* monoclinic PtPdMn in Pm, #6: DFT (r2SCAN) unit cell volume 355.9 Å³, number of atoms in the cell 24
* tetragonal AlTlNbAs2 in P-4m2, #115: DFT (PBE) unit cell volume 125.4 Å³, number of formula units Z 1, volume per atom 25.07 Å³
* full-Heusler SnNi2Hf in Fm-3m, #225: GAM unit cell volume 247.4 Å³, number of atoms in the cell 16
* CdMnSSe in Cm: DFT (PBEsol) unit cell volume 392.4 Å³, number of atoms in the cell 16, volume per atom 24.53 Å³
* hexagonal Mo2ScN3 in P63/mcm, #193: DFT (r2SCAN) unit cell volume 246.5 Å³, number of formula units Z 4
* trigonal Pb2SnSeTe2 in P-3m1, #164: DFT (PBEsol) unit cell volume 185.6 Å³, number of formula units Z 1
* Hf2Fe7 in C2/m: DFT (PBEsol) unit cell volume 233.7 Å³, number of atoms in the cell 18
* orthorhombic GaMnZr2Hf3Sb2 in Amm2, #38: HISS unit cell volume (Z = 2) 386.3 Å³, volume per atom 21.46 Å³
* cubic GaAg3 in Pm-3m, #221: SevenNet-0 (machine-learned potential) unit cell volume 70.51 Å³, number of atoms in the cell 4
* Cr2OSBr2 in Pmm2: r2SCAN+rVV10 unit cell volume (Z = 1) 121.3 Å³
* hexagonal AlGaB2N4 in P-6m2, #187: MACE-MPA-0+D3(BJ) (machine-learned potential) unit cell volume 86.98 Å³, number of formula units Z 1
* cubic lead in Fm-3m, #225: DFT (PBEsol) unit cell volume 119.4 Å³, number of atoms in the cell 4, volume per atom 29.85 Å³
* tetragonal BiPbPd2YCaLi2 in P-4m2, #115: r2SCAN+rVV10 unit cell volume (8 atoms) 158.8 Å³
* 1T-RhTe2 in P-3m1: r2SCAN+rVV10 unit cell volume 71.97 Å³, number of formula units Z 1, volume per atom 23.99 Å³
* cubic Al2NiFe in Fm-3m, #225: DFT (PBE) unit cell volume (Z = 4) 190.1 Å³
* tetragonal Ag2MgLi in P4/mmm, #123: DFT (r2SCAN) unit cell volume 68.27 Å³, number of atoms in the cell 4, volume per atom 17.07 Å³
* tetragonal AsGaN2 in P-4m2, #115: DFT (PBEsol) unit cell volume (Z = 2) 103.1 Å³, volume per atom 12.89 Å³
* hexagonal Zn4YAl in P6/mmm, #191: optPBE-vdW unit cell volume (Z = 1) 108.2 Å³
* Cs2BaUSe4 in P2/m: r2SCAN+rVV10 unit cell volume (Z = 1) 292.4 Å³
* monoclinic PtHfSe4 in P2/m, #10: PBE+D3(BJ) unit cell volume 134.4 Å³, number of atoms in the cell 6
* LuBi3O6 in R-3: DFT (r2SCAN) unit cell volume (hexagonal axes, Z = 6) 969.0 Å³
* scheelite YLF: DFT (r2SCAN) unit cell volume (24 atoms) 285.4 Å³
* orthorhombic SiCN2 in Pmn21, #31: MS0 unit cell volume 71.47 Å³, number of atoms in the cell 8
* tetragonal Ga2Sc2YN5 in I4/mmm, #139: SOGGA11 unit cell volume 229.1 Å³, number of atoms in the cell 20